formula, space group, functional, volume of the unit cell (24 atoms) [Å³], volume per atom [Å³]
titanium niobium silicide (Ti3NbSi2), Fmm2, r2SCAN, 375.0, 15.62